## KLaSiS4 [P21/m]
r²SCAN+rVV10 results
S 3p PDOS per atom integrated over occupied states: 4.8
sulfur 3p band centre (filled states only, valence band top at zero): -1.86 eV

## Ca3Ga2 [Immm]
DFT (r2SCAN) results
Ga 4s PDOS per atom integrated over occupied states: 1.5
Ga 4s-band center vs. EF (occupied states): -5.94 eV
Ga 4p PDOS per atom integrated over occupied states: 3.2
Ga 4p-band center vs. EF (occupied states): -1.43 eV

## Au2ZnSn2 [P2_1/m]
DFT (r2SCAN) results
Sn 5p PDOS per atom integrated over occupied states: 2.7
Sn 5p-band center vs. EF (occupied states): -3.49 eV

## Ag2ZnSeBr2 [Cmc2_1]
r²SCAN+rVV10 results
Ag 4d PDOS per atom integrated over occupied states: 9.9
silver 4d band centre (filled states only, valence band top at zero): -2.82 eV
Zn 3d PDOS per atom integrated over occupied states: 10
zinc 3d band centre (filled states only, valence band top at zero): -6.50 eV
Se 4p PDOS per atom integrated over occupied states: 5.1
selenium 4p band centre (filled states only, valence band top at zero): -2.16 eV